Q: What does AM05 give for Ta2NiRh (space group Pmm2) (1 + 1 superlattice)?
A: The E_f is -0.29 eV atom⁻¹.

Task: estimate the r²SCAN with HSE06 band edges result for the point defect C_N in spinel Sn3N4 (space group Fd-3m).
Answer: zero-phonon line energy E_ZPL for capture of a hole by the defect with charge -1 1.26 eV, relaxation energy for hole capture in charge state -1 0.33 eV, average vibrational quantum for hole capture by a center of charge -1 45 meV, lower limit of the Huang-Rhys parameter for hole capture at q = -1 7.3, crossing-point barrier for nonradiative multiphonon hole capture by the center in charge state -1 0.66 eV and luminescence peak if a centre of charge -1 captures a hole radiatively 0.93 eV

Task: estimate the PBEsol result for HfZr3O8 (space group P1).
Answer: bulk modulus B_0 186 GPa

Q: What does r2SCAN give for ordered Mg0.6Zn0.4 (space group Immm)?
A: The imaginary part of the interband dielectric function at 0.5 eV is 57, the imaginary part of the interband dielectric function at 0.75 eV is 57, the imaginary part of the interband dielectric function at 1 eV is 73, the imaginary part of the interband dielectric function at 1.25 eV is 49, the imaginary part of the interband dielectric function at 1.5 eV is 41 and the imaginary part of the interband dielectric function at 2 eV is 27.

Q: What does r2SCAN give for RbNiIO6 (space group P312)?
A: The electron mass m* in the basal (ab) plane is 3.4 m₀ and the effective electron mass in the c direction is 29 m₀.

Task: estimate the r²SCAN+rVV10 result for YBi3S6 (space group P21/m).
Answer: bulk modulus B_0 48 GPa

Q: What does HSEsol give for Cd31SnSe24S8 (space group P1)?
A: The E_f is -0.71 eV atom⁻¹.

Q: What does r2SCAN give for Zr3Ni4Sb2As2 (space group I-42m) (600 K)?
A: The lattice thermal conductivity κ_L in the a direction is 3.5 W/m·K, the phonon thermal conductivity along b is 3.5 W/m·K and the lattice thermal conductivity along [001] is 3.4 W/m·K.

Task: estimate the r²SCAN shifted to the HSE06 gap + SOC result for BiSnF5 (space group Cm).
Answer: photon energy at which the direct absorption coefficient reaches 1 μm⁻¹ 3.67 eV, calculated offset of the absorption onset above the band gap 0.15 eV, photon energy at which the direct absorption coefficient reaches 10 μm⁻¹ 4.93 eV, 589 nm absorption coefficient due to k-conserving transitions 0.00 per μm and photovoltaic efficiency limit of a 0.5 μm film from direct optical transitions 0.6 %

Q: What does r2SCAN give for Ba2SrIn (space group P4mm)?
A: The modulus of elasticity in shear is 9.9 GPa, the Young's modulus of elasticity is 24.3 GPa, the Poisson coefficient is 0.22, the crystal density is 3.97 g/cm^3, the hydrostatic bulk modulus is 14.6 GPa and the Ranganathan–Ostoja-Starzewski anisotropy index is 0.02.

Q: What does r2SCAN give for Dy8Rh5C12 (space group C2/m)?
A: The ρλ along the worst axis is 63.5 ×10⁻¹⁶ Ω m².

Task: estimate the r2SCAN result for glassy Co-B-Hf (15 at.% B and 14 at.% Hf, balance Co) (remark: a learned potential made the glass; this method failed its lab check).
Answer: lattice thermal conductivity κ_L at 300 K 0.64 W/m·K

Q: What does r2SCAN give for CuIr2O6 (space group P321)?
A: The E_f is -0.77 eV atom⁻¹.

Q: What does r²SCAN+U+rVV10 give for Cs3TlMn2Cl8 (space group P-3m1)?
A: The DOS-weighted average of E − E_VBM over occupied Mn 3d states is -2.60 eV, the Cl 3p PDOS per atom integrated over occupied states is 5.7 and the DOS-weighted average of E − E_VBM over occupied Cl 3p states is -2.06 eV.

Task: estimate the r²SCAN+U result for Co2GeF8 (space group P-1).
Answer: cell volume per atom 11.5 Å3/atom

Q: What does DSH+SOC give for CsRb5Au2Br4 (space group C2/m) (under biaxial strain of -1.5% in the (001) plane)?
A: The calculated energy gap is 4.77 eV.

Task: estimate the r²SCAN+rVV10 result for Rb2SbBr6 (space group Fm-3m).
Answer: reflectivity at 450 nm 14 %, reflectivity at 550 nm 10 %, reflectivity at 633 nm 12 % and reflectivity at 650 nm 12 %

Task: estimate the r2SCAN result for CaLa2MgFe (space group P4/mmm).
Answer: 3d-projected local density of states at the Fermi level per eV per calcium atom 0.42, 5d-projected local density of states at the Fermi level per eV per lanthanum atom 0.71, 4f-projected local density of states at the Fermi level per eV per lanthanum atom 0.075 and 3d-projected local density of states at the Fermi level per eV per iron atom 0.47

Q: What does r²SCAN+rVV10 give for Li2CdTe2 (space group P21/m) (at 1 GPa)?
A: The electron effective mass m* is 0.33 m₀.

Task: estimate the r2SCAN result for YScIr2Ga4 (space group Amm2).
Answer: minimum Ir–Ga interatomic distance 2.55 Å, distance between nearest gallium atoms 2.57 Å, minimum Sc–Ir interatomic distance 2.83 Å and minimum Y–Ir interatomic distance 2.83 Å

Task: estimate the r2SCAN result for AgGaGeO4 (space group I-4).
Answer: Ge 4s PDOS per atom integrated over occupied states 0.5, DOS-weighted average of E − E_VBM over occupied Ge 4s states -7.97 eV, Ge 4p PDOS per atom integrated over occupied states 1.0, DOS-weighted average of E − E_VBM over occupied Ge 4p states -4.84 eV, O 2p PDOS per atom integrated over occupied states 5.0 and DOS-weighted average of E − E_VBM over occupied O 2p states -3.31 eV

Q: What does r2SCAN give for MgZnSi2N4 (space group P21)?
A: The bulk modulus B_0 is 200 GPa.

Task: estimate the r²SCAN+rVV10 result for amorphous Ge33Se53Te14 (remark: a learned potential made the glass; this method failed its lab check; its conductivities tend to be low).
Answer: κ_AF at 600 K 0.150 W/m·K

Q: What does r2SCAN give for FeGeAsO (space group Pmc21)?
A: The As 4s PDOS per atom integrated over occupied states is 1.6, the E_F-referenced center of mass of the occupied As 4s partial DOS is -11.46 eV, the As 4p PDOS per atom integrated over occupied states is 3.8, the E_F-referenced center of mass of the occupied As 4p partial DOS is -3.40 eV, the O 2p PDOS per atom integrated over occupied states is 4.9 and the E_F-referenced center of mass of the occupied O 2p partial DOS is -5.64 eV.

Q: What does r²SCAN+U shifted to the HSE06 gap give for Rb6ZnFeO5 (space group Cm)?
A: The refractive index at 589 nm for light polarized at 26° to a is 1.83, the real part of the refractive index for E ∥ b at 589 nm is 1.86 and the refractive index (589 nm, 30° from c) is 1.89.

Task: estimate the r²SCAN+U result for Y2FeCrO6 (space group P21/c).
Answer: K/G 2.06, longitudinal wave speed c_L 7.60 km s⁻¹, transverse acoustic velocity 4.13 km s⁻¹, average sound velocity 4.61 km s⁻¹, Debye temperature θ_D 614 K and minimum lattice contribution to the thermal conductivity 1.8 W/m·K

Q: What does r2SCAN give for Cs3RbPb5Po(CO3)4F4 (space group R3m)?
A: The crystal density is 5.86 g/cm^3 and the energy relative to the most stable decomposition products is 17 meV per atom.

Task: estimate the r2SCAN result for NaRaScSi2O7 (space group P21/m).
Answer: cell volume per atom 13.7 Å3/atom

Q: What does r²SCAN+U shifted to the HSE06 gap give for Cs2RbWF6 (space group Fm-3m)?
A: The photon energy at which the direct absorption coefficient reaches 10 μm⁻¹ is 8.20 eV, the 589 nm absorption coefficient due to k-conserving transitions is 0.00 per μm and the photovoltaic efficiency limit of a 0.5 μm film from direct optical transitions is 0.0 %.

Task: estimate the r²SCAN+rVV10 result for BaSrNiGa (space group R3m).
Answer: L* (CIELAB colour) 80, CIE a* 2, CIE b* 6 and C*_ab 7

Q: What does r2SCAN give for NdCoH6 (space group R-3m) (remark: 4f levels left out)?
A: The E_hull is 0.0 meV per atom and the crystal density is 5.43 g/cm^3.

Q: What does r²SCAN+rVV10 with HSE06 band edges give for I-42d ZnSnP2(110) on P-4m2 AlInAs2(100) [zincblende (110)] (remark: not checked against measurements)?
A: The hole barrier from ZnSnP2 into AlInAs2 is -0.19 eV and the electron barrier from AlInAs2 into ZnSnP2 is 0.13 eV.